| Formula | Space group | Theory | Remark | Result |
|---|---|---|---|---|
| Ge4TeSSe6 | P3m1 | HSE06 | doubtful: it includes the strain energy of another functional's geometry | energy of formation -0.02 eV per atom |
| AsO2 | C2/c | DD-RSH-CAM | - | calculated band gap 4.22 eV |